KC in Immm | LDA | unit cell volume 192.6 Å³ | number of atoms in the cell 8